First-principles data

[r2SCAN meta-GGA] KBa2TcO6 in P2_1/c, monoclinic: hole effective mass along b = 3.8 m0, hole effective mass m_h* at 10° from [100] = 9.3 m0, m_h* (10° from c*) = 19 m0
[r²SCAN+U+rVV10] C10H22MnN4O16P4 in P-1, triclinic: hole effective mass m_h* at 12° to the [110] axis = 20 m0
[r²SCAN+rVV10] NaNdGa4Se8 in Fddd, orthorhombic: hole eff. mass (a direction) = 0.78 m0, hole effective mass along b = 0.80 m0, m*_h,∥c = 2.2 m0
[r²SCAN+rVV10] C18H13BrN2O in P-1, triclinic: hole effective mass m_h* at 6° to the [1−10] axis = 3.3 m0, hole effective mass m_h* at 3° to the [110] axis = 4.5 m0
[r²SCAN+U] RaMn(CO3)F2 in P6_3/m, hexagonal: m*_h,∥c = 29 m0
[r²SCAN+U] Zn2Ni11O13 in Immm, orthorhombic: hole eff. mass (a direction) = 1.6 m0, hole effective mass along b = 3.9 m0, m*_h,∥c = 5.0 m0
[r2SCAN meta-GGA] moissanite-6H (silicon carbide): valence-band hole effective mass within the ab plane = 1.2 m0, m*_h,∥c = 1.3 m0; vs measured: hole mass = 0.66 m_e (6H, in the basal plane), hole mass = 1.85 m_e (6H, along c, 298 K)
[r2SCAN meta-GGA] Cu2HfTeSeS in C2/m, monoclinic: hole effective mass along b = 0.12 m0, m_h* (4° from c) = 0.60 m0, hole effective mass at 4° from the normal to the bc plane = 3.2 m0
[r2SCAN meta-GGA] Gd2SiO4Te in Pbcm, orthorhombic: hole effective mass along b = 0.35 m0, hole eff. mass (a direction) = 7.0 m0, m*_h,∥c = 32 m0
[r²SCAN+rVV10] Ba2LaAlTe5 in Cmc21: hole effective mass along b = 0.28 m0, hole eff. mass (a direction) = 1.8 m0, m*_h,∥c = 2.3 m0
[r²SCAN+rVV10] Cs2ZrBr5Cl in I4mm, tetragonal: valence-band hole effective mass within the ab plane = 1.1 m0, m*_h,∥c = 8.9 m0
[r²SCAN+rVV10] RbInI3 in P-1, triclinic: hole effective mass at 25° from the normal to the bc plane = 0.70 m0, hole effective mass m_h* at 6° to the [1−1−1] axis = 3.8 m0, hole effective mass m_h* at 17° to the [01−1] axis = 10 m0
[r²SCAN+U] PbFe3O(PO4)3 in P2_1/m, monoclinic: hole effective mass along b = 1.6 m0, hole eff. mass (a direction) = 2.4 m0, hole effective mass perpendicular to the ab plane = 29 m0
[r²SCAN+rVV10] BiGaAl2S6 in C2/c, monoclinic: hole effective mass m_h* at 2° to the [10−1] axis = 1.2 m0, m_h* (25° from c*) = 4.0 m0, hole effective mass along b = 5.0 m0
[r²SCAN+U+rVV10] Na3Tl3FeBr8 in C2/m, monoclinic: m_h* (10° from c*) = 0.54 m0, hole effective mass along b = 2.3 m0, hole effective mass m_h* at 10° from [100] = 3.6 m0
[r²SCAN+rVV10] C12H12FN5O3 in P-1: hole effective mass m_h* at 10° to the [1−1−1] axis = 4.9 m0, hole effective mass at 22° from the b axis = 7.3 m0, hole effective mass m_h* at 20° to the [101] axis = 33 m0
[r²SCAN+rVV10] C9H7FeO4 in P-1, triclinic: hole effective mass at 4° from the b axis = 7.4 m0
[r2SCAN meta-GGA] Cd4ZnF10 in R-3m: valence-band hole effective mass within the ab plane = 6.6 m0
[r2SCAN meta-GGA] Ba2CaWN4 in Fddd, orthorhombic: hole effective mass along b = 1.2 m0, hole eff. mass (a direction) = 1.6 m0, m*_h,∥c = 2.3 m0
[r²SCAN+rVV10] Na3InSb2 in P21/c: hole effective mass along b = 0.19 m0, hole effective mass m_h* at 20° from [100] = 0.81 m0, hole effective mass m_h* at 10° to the [101] axis = 2.2 m0
[r2SCAN meta-GGA] barium orthogermanate (Ba2GeO4) in Pnma, orthorhombic: hole effective mass along b = 0.97 m0, m*_h,∥c = 3.1 m0, hole eff. mass (a direction) = 7.5 m0
[r2SCAN meta-GGA] Ba3Be2[B4O9(OH)](BO3) in Cm, monoclinic: hole effective mass along b = 2.6 m0, hole effective mass m_h* at 3° to the [10−1] axis = 3.4 m0, hole effective mass m_h* at 13° to the [101] axis = 6.4 m0
[r²SCAN+U] Zn2V3O8 in P63mc: valence-band hole effective mass within the ab plane = 6.7 m0, m*_h,∥c = 6.6 m0
[r²SCAN+rVV10] C11H13ClN2O in P-1: hole effective mass m_h* at 16° from [100] = 5.3 m0, hole effective mass m_h* at 21° to the [111] axis = 11 m0, hole effective mass m_h* at 17° to the [01−1] axis = 20 m0